Computed values

Calculations on Ag2Se (Pnma) with DFT-LDA (remark: doubtful: it includes the strain energy of another functional's geometry) yield an energy relative to the P212121 structure of 7.66 meV/atom.